Simulation summary

crystal, symmetry, method, remark, magnetic moment per formula unit [μB]
CrPdFeNi3, R3m, AM05, not the ground state, 7.69
CrSbF10, P21/c, r²SCAN+U, the magnetic order is undecided, 1.00
Sr2CuH5, Ama2, r²SCAN+rVV10, -, 0.00
rhombohedral YOF, R-3m, r2SCAN, -, 0.00
Cd2GeSiAs4, I-4, HSE06, -, 0.00
Pt3Fe, P4/mmm, revPBE, -, 0.00
Li3V2Si2O10, Cm, r²SCAN+U, the magnetic order is undecided, 0.00
Pt3CuB, P3m1, r2SCAN, -, 0.00